Within PET-MAD-S 1.6 (machine-learned potential), tetragonal SrMoO₄ is found to have a conventional cell volume of 350.4 Å³ and a number of formula units Z of 4.

Within PET-MAD-S 1.6 (machine-learned potential), Ba2 Br1 Cl1 H2 O2 (P3m1, no. 156) is found to have a cell volume V (8 atoms) of 183.1 Å³.

Within HSE, Be3 Cd5 S7 Te1 (Cm, no. 8) is found to have a cell volume V of 693.5 Å³ and a number of formula units Z of 2.

Sr3BAsO3 (P63/mmc) was studied in r²SCAN, where its conventional cell volume equals 315.2 Å³ and its number of atoms in the cell equals 16.

Al1 Pt2 Sr2 (C2/c, no. 15) was studied in r²SCAN, where its unit cell volume equals 475.2 Å³, its number of formula units Z equals 4 and its volume per atom equals 23.76 Å³.

SnPbCr2O8 (Immm) was studied in MACE-MPA-0 (machine-learned potential), where its unit-cell volume equals 283.4 Å³ and its number of atoms in the cell equals 24.

Within r2SCAN+rVV10, Al2 As5 B1 Ga2 (R3m, no. 160) is found to have a volume of the conventional unit cell (hexagonal axes) of 626.2 Å³ and a number of atoms in the cell of 30.

Pr2Mn9Co3P7 (Pm) was studied in GGA-PBE, where its unit cell volume equals 273.6 Å³ and its number of formula units Z equals 1.

Within r²SCAN, F3 Mg3 N1 (Pm3̄m, no. 221) is found to have a unit cell volume (Z = 1) of 74.41 Å³.

Within GGA-PBEsol, Co5 Fe2 Mn1 Pt2 (P4mm, no. 99) is found to have a volume of the conventional unit cell of 118.5 Å³, a number of atoms in the cell of 10 and a volume per atom of 11.85 Å³.

Within r²SCAN, Ge3 Nb3 O14 (P1̄, no. 2) is found to have a volume of the conventional unit cell of 443.2 Å³ and a number of formula units Z of 2.

Within r²SCAN, Cs2 F12 Hg3 Li1 (R3̄, no. 148) is found to have a unit cell volume (hexagonal axes, 54 atoms) of 929.3 Å³.

Within GGA-PBEsol, Ba1 Mo1 O6 P1 (P312, no. 149) (remark: not the ground state) is found to have a unit-cell volume (Z = 1) of 121.5 Å³ and a volume per atom of 13.50 Å³.

cubic perovskite SrNbO₃ was studied in GGA-PBEsol, where its conventional cell volume equals 64.93 Å³ and its number of atoms in the cell equals 5.

Within r²SCAN, Ni7 Tc3 (C2/m, no. 12) is found to have a cell volume of 233.4 Å³ and a number of formula units Z of 2.

Within r²SCAN, Ag2 Mg1 Zn1 (Imm2, no. 44) is found to have a cell volume of 133.0 Å³ and a number of formula units Z of 2.

Ge1 O8 Ti2 Zr1 (I4̄2m, no. 121) was studied in r²SCAN, where its cell volume (Z = 2) equals 243.8 Å³ and its volume per atom equals 10.16 Å³.

Nb2CuAl3 (R-3m) was studied in r²SCAN, where its cell volume (hexagonal axes, 18 atoms) equals 271.3 Å³ and its volume per atom equals 15.07 Å³.

Within r²SCAN, Al2 As1 In3 Sb4 (R3m, no. 160) is found to have a cell volume V (hexagonal axes, 30 atoms) of 943.2 Å³.

Within HSE, Ca1 Si1 Zn1 (Imma, no. 74) is found to have a unit-cell volume (12 atoms) of 227.9 Å³.

Within GGA-PBEsol, C2 Si1 Ta6 (P6̄, no. 174) is found to have a unit cell volume of 125.7 Å³ and a number of atoms in the cell of 9.

AgCo2Sn (F-43m) was studied in GGA-PBE, where its cell volume V equals 243.3 Å³ and its number of formula units Z equals 4.

Ag1 Al1 Cl4 (I4̄, no. 82) was studied in r2SCAN+rVV10, where its unit-cell volume (12 atoms) equals 318.5 Å³ and its volume per atom equals 26.54 Å³.

Cd1 Mg2 O5 Zn2 (R3m, no. 160) was studied in GGA-PBEsol, where its cell volume (hexagonal axes) equals 378.1 Å³, its number of formula units Z equals 3 and its volume per atom equals 12.60 Å³.